Calculated properties

r2SCAN meta-GGA run on Mg5ZrZn6 (Cmmm) finished: mean Bader basin volume (Mg) = 6.4 Å³, mean Bader basin volume (Zr) = 17.1 Å³, mean Bader basin volume (Zn) = 26.8 Å³
r2SCAN meta-GGA run on strontium lanthanum palladium germanide (SrLaPd5Ge2) (#123) finished: mean Bader basin volume (Sr) = 15.9 Å³, mean Bader basin volume (La) = 21.2 Å³, mean Bader basin volume (Pd) = 20.5 Å³, mean Bader basin volume (Ge) = 17.1 Å³
r2SCAN meta-GGA run on Sc-Co-Sn compound Sc6Co2Sn (#71) finished: mean Bader basin volume (Sc) = 14.8 Å³, mean Bader basin volume (Co) = 26.5 Å³, mean Bader basin volume (Sn) = 40.0 Å³
r2SCAN+U run on TlMnF4 (C2/c) finished: mean Bader basin volume (Tl) = 27.3 Å³, mean Bader basin volume (Mn) = 7.7 Å³, mean Bader basin volume (F) = 13.9 Å³
r2SCAN meta-GGA run on BaTiO3 (P63/mmc) finished: mean Bader basin volume (Ba) = 22.0 Å³, mean Bader basin volume (Ti) = 6.8 Å³, mean Bader basin volume (O) = 13.1 Å³
r2SCAN meta-GGA run on sodium barium calcium nitride (Na14Ba14CaN6) (#225) finished: mean Bader basin volume (Na) = 50.4 Å³, mean Bader basin volume (Ba) = 42.7 Å³, mean Bader basin volume (Ca) = 11.6 Å³, mean Bader basin volume (N) = 20.8 Å³
r2SCAN meta-GGA run on Li-Ho-Sn compound LiHoSn (#186) finished: mean Bader basin volume (Li) = 3.6 Å³, mean Bader basin volume (Ho) = 19.6 Å³, mean Bader basin volume (Sn) = 45.0 Å³
r2SCAN meta-GGA run on full-Heusler Ru2MnSn finished: mean Bader basin volume (Ru) = 17.2 Å³, mean Bader basin volume (Mn) = 10.5 Å³, mean Bader basin volume (Sn) = 14.9 Å³
r2SCAN+U run on MgFe3(P2O7)2 (#14) finished: mean Bader basin volume (Mg) = 5.6 Å³, mean Bader basin volume (Fe) = 9.7 Å³, mean Bader basin volume (P) = 2.8 Å³, mean Bader basin volume (O) = 13.8 Å³
r2SCAN meta-GGA run on Ta4AlC2P (P-6m2) finished: mean Bader basin volume (Ta) = 13.6 Å³, mean Bader basin volume (Al) = 17.4 Å³, mean Bader basin volume (C) = 11.3 Å³, mean Bader basin volume (P) = 17.4 Å³
r2SCAN meta-GGA run on Mg-Ag compound Mg3Ag4 (#139) finished: mean Bader basin volume (Mg) = 6.3 Å³, mean Bader basin volume (Ag) = 26.6 Å³
r2SCAN meta-GGA run on niobium vanadium gallium carbide (NbVGaC) (#187) finished: mean Bader basin volume (Nb) = 13.5 Å³, mean Bader basin volume (V) = 9.6 Å³, mean Bader basin volume (Ga) = 18.7 Å³, mean Bader basin volume (C) = 10.9 Å³